Simulation summary

Re-Ni-Al compound ReNi₅Al (P4/mmm)
functional: HSE06
unit cell volume: 85.20 Å³
number of atoms in the cell: 7

D024 ZrPd₃ (P6₃/mmc)
functional: OFR2
unit cell volume (Z = 4): 252.3 Å³
volume per atom: 15.77 Å³